| compound | symmetry | functional | remark | result |
|---|---|---|---|---|
| hexagonal Bi1 Pb1 Rb1 | No. 186 | DFT-LDA | - | volume of the unit cell 234.8 Å³; number of atoms in the cell 6 |
| hexagonal Ni2 P1 Te2 | No. 194 | r2SCAN+rVV10 | - | cell volume (10 atoms) 194.6 Å³; volume per atom 19.46 Å³ |
| CuAu-ordered Ga2AsP | - | r²SCAN | - | unit-cell volume 86.76 Å³; number of atoms in the cell 4 |
| Ta3TiSi8 | C222 | r²SCAN | - | unit cell volume (Z = 2) 344.9 Å³ |
| trigonal Ga1 H1 Si1 Sr1 | No. 156 | GGA-PBEsol | - | cell volume (Z = 1) 72.34 Å³ |
| rhombohedral As1 Sb1 | No. 160 | revPBE | - | volume of the unit cell (hexagonal axes, Z = 3) 167.0 Å³; volume per atom 27.84 Å³ |
| orthorhombic Rb2 Se4 W1 | No. 62 | HSEsol | - | cell volume 924.8 Å³; number of formula units Z 4; volume per atom 33.03 Å³ |
| triclinic F6 Hg1 Na2 Pd1 | No. 1 | r²SCAN | - | unit-cell volume (10 atoms) 144.8 Å³ |
| orthorhombic Ga2 In3 N6 Sc1 | No. 25 | GFN1-xTB (tight binding) | - | unit cell volume (12 atoms) 155.7 Å³; volume per atom 12.97 Å³ |
| B20 CoSi | - | GGA-PBE | - | unit cell volume 86.72 Å³; number of atoms in the cell 8 |
| trigonal Ga1 Si1 Te3 | No. 162 | r2SCAN+rVV10 | - | cell volume (10 atoms) 292.1 Å³ |
| rhombohedral F6 Ir1 Li1 | No. 148 | r²SCAN | - | volume of the unit cell (hexagonal axes, 24 atoms) 294.7 Å³ |
| tetragonal C2 Cr1 Sc1 | No. 129 | HSE | - | unit cell volume 81.95 Å³; number of atoms in the cell 8; volume per atom 10.24 Å³ |
| tetragonal Cu1 Ni1 V2 | No. 123 | SG4 | - | volume of the conventional unit cell 47.33 Å³; number of atoms in the cell 4; volume per atom 11.83 Å³ |
| orthorhombic Co1 Cu1 Mg1 Zn1 | No. 47 | GGA-PBEsol | - | unit cell volume 50.37 Å³; number of formula units Z 1 |
| triclinic Ca9 Cd2 Co1 O36 Zr12 | No. 1 | r²SCAN | - | unit cell volume 805.2 Å³; number of atoms in the cell 60 |
| Ca3HfSn2N6 | C2/m | GGA-PBEsol | - | cell volume 311.1 Å³; number of atoms in the cell 24 |
| trigonal Ge1 Hg1 N2 | No. 156 | GGA-PBEsol | - | conventional cell volume 54.91 Å³; number of formula units Z 1 |
| orthorhombic Mo2 Ni1 Pt1 | No. 47 | PET-OMAD-S (machine-learned potential) | - | unit cell volume (4 atoms) 55.53 Å³; volume per atom 13.88 Å³ |
| trigonal Au2 In2 Mg1 Na1 | No. 164 | GGA-PBEsol | - | conventional cell volume 122.7 Å³; number of atoms in the cell 6; volume per atom 20.45 Å³ |
| tetragonal Al5 Os4 | No. 139 | r²SCAN | - | unit cell volume (18 atoms) 253.1 Å³ |
| trigonal Ge1 P1 | No. 164 | r2SCAN+D3(BJ) | doubtful: it relaxed to a cell whose proportions differ from the given one's by over 8% | unit-cell volume 86.11 Å³; number of atoms in the cell 4 |
| Ta8C5 | R-3m | r²SCAN | - | unit cell volume (hexagonal axes, Z = 3) 510.6 Å³ |
| orthorhombic Al2 Ba1 Se4 | No. 66 | GGA-PBEsol | - | cell volume (28 atoms) 787.9 Å³ |
| LaPtGe | I41md | r²SCAN | - | conventional cell volume (Z = 4) 276.8 Å³; volume per atom 23.07 Å³ |
| monoclinic Ca1 Nb4 O8 | No. 8 | r²SCAN | - | volume of the conventional unit cell (78 atoms) 960.2 Å³ |
| trigonal N2 Ti1 Zr1 | No. 156 | DFT-LDA | - | conventional cell volume 124.5 Å³; number of atoms in the cell 12 |
| cubic Ir1 Pb3 Sr1 | No. 221 | r²SCAN | - | unit cell volume 155.1 Å³; number of formula units Z 1 |
| tetragonal Mo1 O6 Re1 | No. 90 | PET-OMat-S (machine-learned potential) | - | cell volume V (Z = 2) 221.3 Å³ |
| trigonal Fe2 H12 Li2 Lu1 Y1 | No. 156 | r²SCAN | - | volume of the conventional unit cell 143.5 Å³; number of atoms in the cell 18 |
| monoclinic Ge3 Ir7 Ni1 Sn1 | No. 8 | SevenNet-l3i5 (machine-learned potential) | - | unit-cell volume 358.4 Å³; number of formula units Z 2; volume per atom 14.93 Å³ |
| pyrochlore-type WO3 | - | r2SCAN+U | - | cell volume 1076 Å³; number of formula units Z 16 |